Simulation summary

crystal & symmetry & method & remark & result \\
\hline
AgScSrTe3 & #63 & r²SCAN & - & unit cell volume 707.6 Å³; number of formula units Z 4 \\
C2VW & #187 & r²SCAN & - & unit-cell volume (Z = 1) 45.30 Å³ \\
Ca5InSn4 & P4/mmm & r²SCAN & - & volume of the unit cell (Z = 1) 276.6 Å³ \\
NbRu2Ti & #123 & PBE & - & unit cell volume (4 atoms) 60.94 Å³ \\
CoFe4Zr5 & #123 & r²SCAN & - & volume of the unit cell 162.1 Å³; number of formula units Z 1 \\
Al5AsP2Sb2 & #119 & PBEsol & - & unit cell volume 482.9 Å³; number of atoms in the cell 20 \\
AlGd7Ni8O16 & #2 & HSE06 & - & unit cell volume 487.4 Å³; number of atoms in the cell 32 \\
AgAlTe3Zn & #1 & PET-OMat-S (machine-learned potential) & - & volume of the unit cell 185.4 Å³; number of atoms in the cell 6 \\
Mo3NaSe3 & #176 & SevenNet-0 (machine-learned potential) & - & cell volume V 304.4 Å³; number of formula units Z 2 \\
AuNa2Rb3Sb2 & #166 & r²SCAN+rVV10 & - & cell volume V (hexagonal axes, 24 atoms) 804.5 Å³; volume per atom 33.52 Å³ \\
Ga4Hf5 & #193 & vdW-DF3-opt2 & - & conventional cell volume 333.7 Å³; number of atoms in the cell 18; volume per atom 18.54 Å³ \\
Y2O3 & C2/m & LDA & - & volume of the unit cell 129.0 Å³; number of formula units Z 2; volume per atom 12.90 Å³ \\
BrCl3Li2Na2 & #123 & MACE-MPA-0+D3(BJ) (machine-learned potential) & - & cell volume 160.2 Å³; number of atoms in the cell 8 \\
CsBaScBr6 & P21 & r²SCAN+rVV10 & - & conventional cell volume 605.7 Å³; number of formula units Z 2 \\
La3Te4 & #220 & r²SCANh & - & unit cell volume (Z = 4) 912.8 Å³ \\
MoNbSe6Sn & #156 & rev-vdW-DF2 & - & unit cell volume (9 atoms) 203.3 Å³ \\
C2TaTi3Tl2 & #156 & PBEsol & - & cell volume (Z = 1) 120.3 Å³ \\
CdHoLiP2 & #10 & r²SCAN & - & unit cell volume 200.7 Å³; number of formula units Z 2; volume per atom 20.07 Å³ \\
AlLaO3 & #74 & PET-OMat-S (machine-learned potential) & - & conventional cell volume (20 atoms) 222.8 Å³; volume per atom 11.14 Å³ \\
Ga3Mn2Ti & #65 & r²SCAN & doubtful & unit cell volume 175.4 Å³; number of formula units Z 2 \\
SSe2Sn4Te & #12 & r²SCAN+SOC & - & cell volume (16 atoms) 443.4 Å³ \\
CaGeRh3Si & #187 & r²SCAN & - & conventional cell volume 99.54 Å³; number of atoms in the cell 6 \\
Al2Ru & #139 & SevenNet-0 (machine-learned potential) & - & unit cell volume (6 atoms) 84.50 Å³ \\
rock-salt YN & Fm-3m & rSCAN & - & unit cell volume (Z = 4) 116.4 Å³ \\
InLiSe4Sn & #82 & r²SCAN+rVV10 & - & unit cell volume 389.3 Å³; number of formula units Z 2; volume per atom 27.81 Å³ \\
MgLa2VO6 & R-3 & PET-OMat-S (machine-learned potential) & - & cell volume (hexagonal axes, Z = 3) 368.6 Å³ \\
Ag2Se2Sr & #164 & SevenNet-0 (machine-learned potential) & - & volume of the unit cell (5 atoms) 126.4 Å³; volume per atom 25.29 Å³ \\
Al2In3N6Sc & #8 & PBE & - & conventional cell volume (Z = 2) 337.3 Å³ \\
Ag2LiPt9 & #164 & r²SCAN & - & unit cell volume (12 atoms) 183.0 Å³ \\
Cu3Rh & #71 & AM05 & - & unit cell volume 95.31 Å³; number of atoms in the cell 8 \\
GaIn7P5Sb3 & #160 & r²SCAN & - & cell volume V (hexagonal axes) 1361 Å³; number of formula units Z 3 \\
As2ScZr & #166 & r²SCAN & - & volume of the conventional unit cell (hexagonal axes) 244.1 Å³; number of formula units Z 3 \\